Bi3ScS6 (R-3), Mg on Bi's site by the study of a defect (r²SCAN, against HSE06's band edges) => energy of formation of the defect with the Fermi energy at the gap centre, in the growth limit that favours it 0.50 eV
La2OS2 (P21/c), holes by r²SCAN + spin-orbit coupling => Seebeck coefficient at 900 K and a carrier concentration of 1e+18 cm⁻³ 715 μV K⁻¹, Seebeck coefficient at 900 K and a carrier concentration of 1e+19 cm⁻³ 517 μV K⁻¹, Seebeck coefficient at 900 K and a carrier concentration of 1e+20 cm⁻³ 319 μV K⁻¹, Seebeck coefficient at 900 K and a carrier concentration of 1e+21 cm⁻³ 133 μV K⁻¹
C7H3N3O4 (Pbcn) by r²SCAN+rVV10 => E_hull 638 meV per atom, cohesive energy 5.09 eV atom⁻¹, density ρ 1.81 g/cm^3
Al2SbP (I-42d) by r²SCAN+rVV10 => Bader partial charge averaged over Al sites 2.02 e, Bader partial charge averaged over Sb sites -1.84 e, Bader partial charge averaged over P sites -2.19 e
Ag7Mg2Ba3 (R-3m) by r²SCAN => number of 5p electrons per barium atom in filled states 6.0, barium 5p band centre (filled states only, Fermi level at zero) -14.29 eV, number of 4d electrons per silver atom in filled states 9.9, silver 4d band centre (filled states only, Fermi level at zero) -4.91 eV
FeTlNa2O4 (P2/m) by r²SCAN+U => calculated bandgap energy 1.68 eV
Au2BaP4 (Fddd), temperature: 300 K by r²SCAN => frequency below which phonons contribute 50% of κL in 100 nm grains 110 cm-1, frequency below which phonons contribute 90% of κL in 100 nm grains 230 cm-1
Ba3Pt3In (C2/m) by r²SCAN => cell volume per atom 28.9 Å^3/atom
Sn5Cu2La4 (C2/m) by r²SCAN => imaginary part of the interband dielectric function at 0.5 eV 61, imaginary part of the interband dielectric function at 0.75 eV 36, imaginary part of the interband dielectric function at 1 eV 26, imaginary part of the interband dielectric function at 1.25 eV 28, imaginary part of the interband dielectric function at 1.5 eV 24, imaginary part of the interband dielectric function at 2 eV 23
Ta4Pt3 (P6/mmm) by EAM (force field) => cell volume per atom 17.4 Å^3/atom
CuNaO (I4/mmm), V_{Na}×, sodium-rich environment by r²SCAN => E_f (unrelaxed) 3.22 eV
MgLa5S8 (I-4) by r²SCAN => CIELAB lightness 53, CIE a* 1, CIELAB b* (+ yellow, − blue) -7, C* 7
MgSc2HfN4 (P2/m) by HSE06 + spin-orbit coupling => electrical conductivity per relaxation time σ/τ of the undoped material at 600 K 0.0045 ×10¹⁸ per Ω m s, electrical conductivity per relaxation time σ/τ of the undoped material at 900 K 0.093 ×10¹⁸ per Ω m s
SnInPt2 (P-6m2) by r²SCAN => CIELAB lightness 80, CIE a* 6, CIELAB b* (+ yellow, − blue) 9, C* 11
TiK2O2S (C2/c) by r²SCAN => heat of formation -2.36 eV atom⁻¹
monoclinic Cu2SiS3 (Cc), Cr_{Cu} (site 1 of 2), 25% Cr substitution by DFT-LDA => calculated HOMO-LUMO gap 0.139 eV
RbCs3Po2 (P-4m2) by r²SCAN+rVV10 shifted to the HSE06 gap => calculated onset–gap separation (E_onset − E_gap) 0.45 eV, E_onset (direct absorption, α = 10/μm) 3.14 eV, direct absorption coefficient at 589 nm 0.00 per μm, ideal solar cell efficiency for a 0.5 μm thick absorber with direct absorption only 9.3 %
TaScMg2N4 (P2/m) by r²SCAN => VB1–VB2 splitting 0.00 eV
Y2GaInN4 (R3m), uniaxial strain ε = +1.2% along [11-20] by GGA-PBEsol (remark: without LO-TO splitting) => highest-frequency Γ mode without LO–TO splitting 643 cm-1
Mo3W5 (Pm) by TPSS => density of states within about 0.2 eV of the Fermi energy 0.453 states/eV per atom
langasite-type Ga2Ba3Ge4O14 by r²SCAN => maximum TSM electromechanical coupling k² 3.2 %, maximum e31,f 0.55 C m⁻², maximum piezoelectric energy-harvesting figure of merit (FOM) 3.3 GPa
TaPrO4 (P21/c) by HSE => heat of formation -3.30 eV atom⁻¹
PuCsF4 (Pnma) by r²SCAN+U => spin splitting between the valence band edges 4.16 eV, onset of opposite-spin states above the bottom of the conduction band 1.60 eV
ferroelectric perovskite TiCdO3 (Pna21) by TASK => calculated bandgap energy 3.22 eV [experimental value: TiCdO3 (phase not stated): band gap 2.8 eV]